Calculated properties

Formula	Space group	System	Functional	Remark	Result	measured
V6Cr7	R-3m	Mo substituting for V (15-fold site), 1 in 24	r2SCAN	-	lattice parameter a 4.698 Å; unit-cell edge length c 25.66 Å; average distance from the impurity site to the 15 nearest atoms 2.815 Å; per-atom volume change ΔV/V0 0.288 %	-
monoclinic LiK₂BO₃	C2	at a temperature of 300 K	r2SCAN	-	κL along a 1.1 W/m·K; lattice thermal conductivity along the b axis 0.93 W/m·K; κph ∥ c 0.93 W/m·K	-
RbSbTe2	R3m	-	PBEsol	-	C13 19.06 GPa; C33 48.79 GPa; C44 17.14 GPa; Hill-averaged Poisson ratio 0.275; polycrystalline P-wave velocity 3.023 km/s; S-wave velocity of the polycrystalline material 1.684 km/s	-
(112̄0) rhombohedral NiSr₄O₆ surface	R3̄c	top layer 2 Sr, then 2 O	r2SCAN+U	-	energy of filled surface states above the top of the valence band 0.19 eV; unoccupied surface-state position below the conduction band edge 0.10 eV; direction-averaged surface stress (tensile positive) 0.9 N/m	-
monoclinic GaAuNi	C2/m	-	r2SCAN	-	DOS(EF) (with SOC) 0.33 per eV per atom	-
orthorhombic Sr₂GeO₄ (strontium orthogermanate)	Fddd	at a temperature of 600 K	r2SCAN	-	50% thermal conductivity accumulation frequency at 100 nm grain size 64 cm^-1; 90% thermal conductivity accumulation frequency at 100 nm grain size 150 cm^-1	-
monoclinic ZnSr₂SbN	P2₁/m	-	r2SCAN+rVV10	-	stiffness matrix element C44 34.5 GPa; stiffness matrix element C55 26.6 GPa; stiffness matrix element C66 36.5 GPa; stiffness matrix element C15 6.5 GPa; stiffness matrix element C25 1.5 GPa; stiffness matrix element C35 4.9 GPa	-
rhombohedral NbCu₃Te₃S	R3m	-	r2SCAN	signs depend on the cell's orientation	nonlinear optical coefficient d22 40.4 pm/V; nonlinear optical coefficient d33 -11.9 pm/V; nonlinear optical coefficient d31 6.92 pm/V	-
KBaPSe4	Pnma	-	r2SCAN+rVV10	-	Pugh's ductility index (B/G) 2.27; P-wave velocity VP 2.78 km/s; transverse elastic wave velocity vt 1.47 km/s; average sound speed v_avg 1.64 km/s; Debye temperature θD 156 K; glass limit of κ_lat 0.32 W/m·K	-
TlLa7GaAl7O24	R3	(21-31) surface	r2SCAN	-	surface energy σ 1.49 J/m^2	-
orthorhombic Cs₂TiO₈P₂	Pnma	-	r2SCAN shifted to the HSE06 gap	-	refractive index n along [100] at λ = 589 nm 1.67; refractive index for 589 nm light polarised parallel to the b-axis 1.59; index of refraction along c at a wavelength of 589 nm 1.62	-
tetragonal AlZn₄Rh₅	P4/mmm	-	r2SCAN	-	ε2 at 3 eV excluding the intraband (Drude) term 12; ε2 at 5 eV excluding the intraband (Drude) term 4.4	-
tetragonal AlInIr₂	P4/mmm	-	r2SCAN	-	formation energy -0.58 eV/atom	-
CuAu-ordered copper indium sulfide	-	-0.8% isotropic strain within the (001) plane	PBE0	-	E_onset (α = 10 μm⁻¹) 2.593 eV; optical reflectivity at a wavelength of 589 nm 22.65 %; index of refraction n for 589 nm light 2.770; optical constant k at λ = 589 nm 0.333; index of refraction n for 193 nm light 2.442; optical constant k at λ = 193 nm 1.479	unstrained CuInS2 (chalcopyrite, I-42d): refractive index 2.6
FePd2Ag	P4/mmm	-	r2SCAN	-	iron 3d density of states at the Fermi energy per eV per iron atom 0.60; palladium 4d density of states at the Fermi energy per eV per palladium atom 0.17; silver 4d density of states at the Fermi energy per eV per silver atom 0.049	-
orthorhombic In₃Pd₄Sb	Cmmm	-	r2SCAN	doubtful	DOS within ~0.2 eV of EF 0.437 states/eV per atom	-
film of rhombohedral NaErS₂ (0001) on trigonal Ag₂BaS₂ (101̄1), fit 2	-	-	r2SCAN+rVV10 with HSE06 band edges	4f levels left out	VBO (NaErS₂ relative to Ag₂BaS₂) -0.506 eV; CBO (NaErS₂ relative to Ag₂BaS₂) 0.646 eV	-
triclinic FeLa₂CaO₆	P1̄	-	r2SCAN+U	-	hole effective mass at 16 degrees from the crystallographic a direction 9.1 m0; hole effective mass at 14° from [11̄1̄] 14 m0; hole effective mass at 22° from [011̄] 32 m0	-
trigonal CaRbSbBr₆	P3̄1c	-	r2SCAN	-	volume 39.3 Å³/atom	-
monoclinic PaCaRa₂O₆	C2/m	-	r2SCAN	-	plasma frequency 1.23 eV; root mean square (RMS) electron velocity on the Fermi surface 1.27 ×10⁵ m/s; figure of merit ρ0λ 44.9 ×10⁻¹⁶ Ω m²; smallest principal plasma frequency 1.12 eV; maximum Drude plasma frequency 1.28 eV; electrical resistivity times electron mean free path (ρ·λ) for transport along the best axis 41.8 ×10⁻¹⁶ Ω m²	-
AgCuF4	P21/c	-	r2SCAN	-	energy separation to the next valence band of the same spin 0.19 eV	-
orthorhombic Ti₅B₄C₃	Cmmm	-	r2SCAN	-	net magnetization 0.00 Bohr magnetons per atom	-
monoclinic Pd₂BaS₄	P2₁/m	-	r2SCAN	-	formation energy -1.02 eV/atom	-
rhombohedral AgY₂C	R3̄m	-	HISS	-	theoretical bandgap 0.00 eV	-